| formula | space group | system | functional | adsorption energy of CO on a metal or metalloid ion [eV] | adsorption energy of H2O on a metal or metalloid ion [eV] | adsorption energy of CO on a metal or metalloid ion less that of H2O [eV] |
|---|---|---|---|---|---|---|
| (001)-oriented Cu₂Mn₂Mo₃O₁₂ surface | P2₁2₁2₁ | on: cation | r2SCAN+U | -1.26 | -0.66 | -0.60 |